{"compound": "ZrO2", "space_group": "P21/c", "system": "Ge migration by the vacancy mechanism, monoclinic, on Zr's site, paired with a vacancy of Zr, charge -4", "method": "r2SCAN", "ΔE_m ([0 0 1] direction) [eV]": 2.57, "max. E_TS over solute jumps [eV]": 2.19, "activation barrier for migration along the (1 0 0) plane (upper bound) [eV]": 2.85, "activation barrier for 3D migration (upper bound) [eV]": 3.48}
{"compound": "CdTe", "system": "germanium hopping between interstitial positions, q = +2", "method": "HSE06", "remark": "this method missed its lab check", "three-dimensional diffusion barrier [eV]": 0.98}
{"compound": "zinc blende BN", "system": "helium hopping between interstitial positions, q = 0", "method": "r2SCAN", "three-dimensional migration energy [eV]": 2.39}
{"compound": "MgO", "system": "zirconium hopping between interstitial positions, q = +4", "method": "HSE06", "remark": "1 of the search's elastic bands or relaxations gave no result, which could hide a lower path; r2SCAN's barrier changed by -0.43 eV from the smaller supercell to the larger, so it may not be converged in the cell's size", "three-dimensional migration energy [eV]": 3.89}
{"compound": "Si", "system": "V_Si-mediated Se_Si diffusion, q = 0, unpaired electrons: 2", "method": "r2SCAN", "remark": "If the spin changes on the way, to 0 unpaired electrons, the barrier in r2SCAN could be as low as 2.00 eV; If the spin changes on the way, to 0 unpaired electrons, the barrier in HSE06 could be as low as 2.01 eV", "three-dimensional migration energy [eV]": 2.13, "max. E_TS over solute jumps [eV]": 1.08}
{"compound": "YF3", "system": "F migration by the vacancy mechanism, orthorhombic, charge +1", "method": "HSE06", "remark": "not checked against measurements", "1NN hop barrier (d = 2.51 Å) [eV]": 0.08}
{"compound": "ZnTe", "system": "Si migration by the interstitial mechanism, zinc-blende, charge +2", "method": "RPA+ on HSE06's orbitals", "remark": "this method missed its lab check", "three-dimensional diffusion barrier [eV]": 1.22}
{"compound": "rutile O₂Sn", "system": "boron hopping between interstitial positions, q = +3", "method": "HSE06", "remark": "this method missed its lab check", "barrier height for migration in the [0 0 1] direction [eV]": 1.02}
{"compound": "ordered zinc blende In₀.₅Ga₀.₅As", "system": "V_As-mediated Se_As diffusion, q = +2", "method": "r2SCAN", "remark": "The guest and the vacancy have formal charges of one sign, so they may repel, and be kept together only by the definition", "migration energy in the (0 0 1) plane [eV]": 2.46, "activation barrier for 3D migration (upper bound) [eV]": 2.55}
{"compound": "SiC", "system": "Bi migration by the vacancy mechanism, 4H, on Si's site, paired with a vacancy of Si, charge -2, unpaired electrons: 1", "method": "RPA+ on r2SCAN's orbitals", "remark": "The program warned of lost_moment; this method missed its lab check", "diffusion barrier in the (0 0 1) plane [eV]": 3.41}
{"compound": "rutile O₂Ti", "system": "V_O-mediated N_O diffusion, q = +1", "method": "r2SCAN", "remark": "The test that the top is a first-order saddle didn't settle; this method missed its lab check", "three-dimensional diffusion barrier [eV]": 1.37}
{"compound": "HfSiO4", "system": "H migration by the interstitial mechanism, zircon-type, charge -1", "method": "HSE06", "remark": "this method missed its lab check", "three-dimensional diffusion barrier [eV]": 0.45}